Q: What does r²SCAN give for PuMnNa₂Se₄ (P2/m)?
A: The net magnetization is 0.54 T and the P(E_F) is 100 %.

Q: What does r2SCAN with HSE06 band edges give for Ti on Si's site in Si2ON2 (Cmc21) (in the growth that favours it most)?
A: The ΔH_f (E_F = E_VBM + E_g/2) is 1.42 eV.

Q: What does r²SCAN give for SnScMg₂ (P4/mmm) ((001) in-plane biaxial strain of +2.4%)?
A: The lattice strain perpendicular to the (001) planes is -1.239 %.

Q: What does r2SCAN+rVV10 and r2SCAN give for BaLaCuTeS2 (Cmcm)?
A: The wavenumber of the most intense infrared band is 193 cm^-1, the intensity of the strongest IR band is 726 km/mol, the combined IR intensity of all vibrational modes is 1821 km/mol and the largest ω_LO among the polar modes is 279 cm^-1.

Task: estimate the r²SCAN result for CoNiPd6 (P4/mmm).
Answer: magnetic moment per atom 0.65 μB/atom

Q: What does r2SCAN+rVV10, Reuss's bound at 300 K give for ordered Zr₀.₅Ti₀.₅Te₂ (P2/m)?
A: The r2SCAN Reuss-averaged bulk modulus at 300 K is 22.9 GPa.

Task: estimate the HSE06 result for MgSrS₂O₈ (P-3m1).
Answer: computed lowest direct band-gap energy E_dir 7.697 eV

Task: estimate the r2SCAN+rVV10 result for double-layer Nb₂PdS₆.
Answer: out-of-plane interlayer force constant per unit area 65.4 GPa/nm, interlayer shear force constant per unit area 25.8 GPa/nm and interlayer gap measured between outermost atom centers 2.247 Å

Q: What does r²SCAN give for AlNbO4 (Pnc2) (+2.4% uniaxial strain along [100])?
A: The atomic volume is 10.2 Å3/atom.

Task: estimate the rev-vdW-DF2 result for a sheet of Hf3TiS4Se4 (Pm) (2 layers).
Answer: conduction band minimum below the vacuum level 5.58 eV

Task: estimate the r2SCAN+rVV10 result for ordered La₂Se₀.₅S₂.₅ (Immm).
Answer: formation energy from the elements -2.41 eV per atom

Task: estimate the PBEsol result for arsenic incorporated on the nitrogen sublattice (As_N) (site 2 of 2) in Al₂Hf₈C₃N₃ (P-3m1) (on 1 of 9 sublattice sites).
Answer: density of states N(E) averaged over approximately E_F ± 0.4 eV 0.272 states/eV per atom